Computed values

Ba₃HfSn₂O₉ (barium hafnium tin oxide) (P3̄m1), for T = 300 K by r2SCAN meta-GGA → size of cubic forces relative to harmonic forces in per cent for classical thermal motion 14, 100 × τ_4ph⁻¹/τ_total⁻¹ for heat-carrying modes 10, percentage contribution of tunneling to thermal conductivity 8
K₂CaSi₂O₅(CO₃) (P6₃22), for T = 300 K by r2SCAN meta-GGA → size of cubic forces relative to harmonic forces in per cent for classical thermal motion 14
MnCr₂O₈ (manganese chromium oxide) (P3̄), for T = 300 K by r2SCAN+U+rVV10 → size of cubic forces relative to harmonic forces in per cent for classical thermal motion 15, 100 × τ_4ph⁻¹/τ_total⁻¹ for heat-carrying modes 13, percentage contribution of tunneling to thermal conductivity 5
G-type La₂Si₂O₇, for T = 300 K by r2SCAN meta-GGA → size of cubic forces relative to harmonic forces in per cent for classical thermal motion 14, 100 × τ_4ph⁻¹/τ_total⁻¹ for heat-carrying modes 10, percentage contribution of tunneling to thermal conductivity 33
anti-PbCl2-type Rb₂Te, for T = 300 K by r2SCAN+rVV10 → size of cubic forces relative to harmonic forces in per cent for classical thermal motion 28, 100 × τ_4ph⁻¹/τ_total⁻¹ for heat-carrying modes 17, percentage contribution of tunneling to thermal conductivity 28
InSbS (Cm), for T = 600 K by r2SCAN+rVV10 → size of cubic forces relative to harmonic forces in per cent for classical thermal motion 26, 100 × τ_4ph⁻¹/τ_total⁻¹ for heat-carrying modes 19, percentage contribution of tunneling to thermal conductivity 4
PbSe₂O₅ (P2₁/c), for T = 300 K by r2SCAN meta-GGA → size of cubic forces relative to harmonic forces in per cent for classical thermal motion 15, 100 × τ_4ph⁻¹/τ_total⁻¹ for heat-carrying modes 20, percentage contribution of tunneling to thermal conductivity 39
SrCa₅O₆ (strontium calcium oxide) (C2/m), for T = 300 K by r2SCAN meta-GGA → size of cubic forces relative to harmonic forces in per cent for classical thermal motion 14, 100 × τ_4ph⁻¹/τ_total⁻¹ for heat-carrying modes 7
ZnSiSb2 (I-42d), at 600 K by r2SCAN+rVV10 → size of cubic forces relative to harmonic forces in per cent for classical thermal motion 25, 100 × τ_4ph⁻¹/τ_total⁻¹ for heat-carrying modes 26, percentage contribution of tunneling to thermal conductivity 1
Sr₂InF₇ (strontium indium fluoride) (P2₁/c), for T = 300 K by r2SCAN meta-GGA → size of cubic forces relative to harmonic forces in per cent for classical thermal motion 21, 100 × τ_4ph⁻¹/τ_total⁻¹ for heat-carrying modes 8, percentage contribution of tunneling to thermal conductivity 34
Sr2Si2O5(OH)2·H2O (Fdd2), at 300 K by r2SCAN meta-GGA → size of cubic forces relative to harmonic forces in per cent for classical thermal motion 17, percentage contribution of tunneling to thermal conductivity 25
BaGa₄O₇ (barium gallium oxide) (Pmn2₁), for T = 300 K by r2SCAN meta-GGA → size of cubic forces relative to harmonic forces in per cent for classical thermal motion 17, 100 × τ_4ph⁻¹/τ_total⁻¹ for heat-carrying modes 16, percentage contribution of tunneling to thermal conductivity 24